{"formula": "WReSe2Te2", "sg": "P-6m2", "xc": "PBE+D3(BJ)", "volume of the unit cell [Å³]": 128.2, "number of formula units Z": 1}
{"formula": "ZrTiSi4", "sg": "Pm", "xc": "MACE-MPA-0 (machine-learned potential)", "volume of the unit cell [Å³]": 93.14, "number of atoms in the cell": 6}
{"formula": "WC-type HfS", "sg": "P-6m2", "xc": "r²SCAN", "volume of the unit cell [Å³]": 34.24, "number of atoms in the cell": 2}
{"formula": "orthorhombic perovskite CaCoO3", "xc": "r²SCAN", "volume of the unit cell (Z = 4) [Å³]": 211.4}
{"formula": "K4BaTeBr4", "sg": "I4/m", "xc": "HSE06", "volume of the unit cell [Å³]": 784.2, "number of formula units Z": 2}
{"formula": "titanium monosilicide", "sg": "Cmmm", "xc": "WC", "volume of the unit cell (4 atoms) [Å³]": 57.14, "volume per atom [Å³]": 14.29}
{"formula": "Ba4NTe2F", "sg": "P4mm", "xc": "r2SCAN+rVV10", "volume of the unit cell (Z = 1) [Å³]": 259.3}
{"formula": "GeSc2Se2Te2", "sg": "I-4m2", "xc": "r²SCAN", "volume of the unit cell [Å³]": 367.1, "number of atoms in the cell": 14}
{"formula": "ScPd", "sg": "Pm-3m", "xc": "PBEsol", "volume of the unit cell [Å³]": 34.86, "number of formula units Z": 1}
{"formula": "MoGa2", "sg": "Fddd", "xc": "r²SCAN", "volume of the unit cell (24 atoms) [Å³]": 363.4, "volume per atom [Å³]": 15.14}
{"formula": "Ta2Ga", "sg": "I4/mmm", "xc": "LAK", "volume of the unit cell [Å³]": 106.0, "number of atoms in the cell": 6}
{"formula": "LiCuSiS3", "sg": "C2221", "xc": "HSE06", "volume of the unit cell [Å³]": 444.2, "number of atoms in the cell": 24}
{"formula": "Fe2NiSn3", "sg": "Cmmm", "xc": "HSE06", "volume of the unit cell (Z = 2) [Å³]": 223.5, "volume per atom [Å³]": 18.62}
{"formula": "KH", "sg": "P63/mmc", "xc": "r²SCAN", "volume of the unit cell [Å³]": 90.28, "number of formula units Z": 2, "volume per atom [Å³]": 22.57}
{"formula": "La3AgO5", "sg": "Pbca", "xc": "r²SCAN", "volume of the unit cell [Å³]": 1362, "number of formula units Z": 8}
{"formula": "In6N2AsPSb2", "sg": "Cm", "xc": "HSEsol", "volume of the unit cell [Å³]": 585.6, "number of formula units Z": 2, "volume per atom [Å³]": 24.40}
{"formula": "Au2ZnSnS4", "sg": "I-42m", "xc": "optB88-vdW", "volume of the unit cell [Å³]": 371.8, "number of formula units Z": 2}
{"formula": "ordered Zn0.5Cd0.5CO3", "sg": "R-3", "xc": "PET-OMAD-S+D3(BJ) (machine-learned potential)", "volume of the unit cell (hexagonal axes, 30 atoms) [Å³]": 305.7}
{"formula": "Mn3NbFe2", "sg": "P4/mmm", "xc": "SevenNet-0 (machine-learned potential)", "remark": "doubtful: it relaxed to a cell whose proportions differ from the given one's by over 8%", "volume of the unit cell [Å³]": 73.09, "number of formula units Z": 1}
{"formula": "LiLa2In3", "sg": "Fmmm", "xc": "r²SCAN", "volume of the unit cell (Z = 8) [Å³]": 1342}
{"formula": "ScSbO4", "sg": "P-4m2", "xc": "PBE", "volume of the unit cell (Z = 1) [Å³]": 68.26, "volume per atom [Å³]": 11.38}
{"formula": "Sn2SSe3", "sg": "P3m1", "xc": "rev-vdW-DF2", "volume of the unit cell [Å³]": 152.9, "number of formula units Z": 1}
{"formula": "Cs2IrCl4IBr", "sg": "I4mm", "xc": "MACE-MPA-0 (machine-learned potential)", "volume of the unit cell [Å³]": 651.9, "number of formula units Z": 2, "volume per atom [Å³]": 36.22}
{"formula": "LiAgGe", "sg": "P63/mmc", "xc": "r²SCAN", "volume of the unit cell [Å³]": 100.9, "number of atoms in the cell": 6}
{"formula": "BaMgHgAs2", "sg": "I-4m2", "xc": "r²SCAN", "volume of the unit cell [Å³]": 260.5, "number of atoms in the cell": 10}
{"formula": "TaNiAl", "sg": "Cmcm", "xc": "r²SCAN", "volume of the unit cell [Å³]": 332.9, "number of atoms in the cell": 24}
{"formula": "YCuO3", "sg": "P63cm", "xc": "r²SCAN", "volume of the unit cell (Z = 6) [Å³]": 365.4}
{"formula": "sodium disulfide", "sg": "C2/m", "xc": "r²SCAN", "volume of the unit cell [Å³]": 166.8, "number of atoms in the cell": 8, "volume per atom [Å³]": 20.85}
{"formula": "SrCaYBiO6", "sg": "P-1", "xc": "r²SCAN", "volume of the unit cell (Z = 2) [Å³]": 286.8}
{"formula": "AuAs3O8", "sg": "C2/m", "xc": "r2SCAN+rVV10", "volume of the unit cell (24 atoms) [Å³]": 334.7}
{"formula": "CuGaSeTe", "sg": "I212121", "xc": "r²SCAN", "volume of the unit cell (Z = 4) [Å³]": 392.4}
{"formula": "Ga4Sb3As", "sg": "P3m1", "xc": "PET-OMAD-S (machine-learned potential)", "volume of the unit cell [Å³]": 216.3, "number of formula units Z": 1, "volume per atom [Å³]": 27.03}